{"formula": "PbBrCl", "sg": "Pnma", "xc": "r²SCAN", "optical dielectric constant calculated with r2SCAN": 5.43}
{"formula": "Cd2Nb2O7 (cadmium niobium oxide)", "sg": "Fd-3m, cubic", "xc": "r²SCAN", "optical dielectric constant calculated with r2SCAN": 5.83}
{"formula": "HfSe2", "sg": "P-3m1", "xc": "r²SCAN", "optical dielectric constant calculated with r2SCAN": 10.64, "experimental value": "electronic permittivity 8.05 (CdI2 type, in the basal plane, 298 K, infrared reflectance)"}